Compound, Symmetry, Theory, Remark, Result
hexagonal GaAuNp, "P6_3/mmc, no. 194", r²SCAN, -, unit cell volume (6 atoms) 130.9 Å³
tetragonal Ni4PdIrGe4Si2, "I4mm, no. 107", HSE06, -, conventional cell volume (24 atoms) 328.9 Å³
orthorhombic PdTi3, "Cmcm, no. 63", optPBE-vdW, -, volume of the unit cell (Z = 4) 264.4 Å³
orthorhombic Ni3Cs2S4, "Fmmm, no. 69", TM, -, conventional cell volume 836.1 Å³; number of atoms in the cell 36
cubic GaHg12, "Im-3, no. 204", r2SCAN+rVV10, -, unit cell volume (26 atoms) 637.0 Å³; volume per atom 24.50 Å³
tetragonal CdAg2Se4, "I4_1/a, no. 88", LDA, -, unit cell volume (Z = 4) 607.8 Å³
rhombohedral V2Te3, "R-3, no. 148", PET-OMat-S (machine-learned potential), not the ground state, "unit cell volume (hexagonal axes, 30 atoms) 751.7 Å³"
orthorhombic AlB3N4, "Imm2, no. 44", PET-MAD-S 1.6+D3(BJ) (machine-learned potential), -, volume of the unit cell 157.4 Å³; number of formula units Z 2; volume per atom 9.838 Å³
rhombohedral MoNb3PbRbO12, "R3m, no. 160", r²SCAN, -, cell volume (hexagonal axes) 760.9 Å³; number of atoms in the cell 54
CaBeGe, P63/mmc, r²SCAN, -, cell volume (6 atoms) 116.0 Å³
tetragonal Fe12Lu, "I4/mmm, no. 139", r²SCAN, -, conventional cell volume (Z = 2) 337.0 Å³; volume per atom 12.96 Å³
stibioclaudetite (SbAsO3), -, r2SCAN+rVV10, -, volume of the conventional unit cell (20 atoms) 317.2 Å³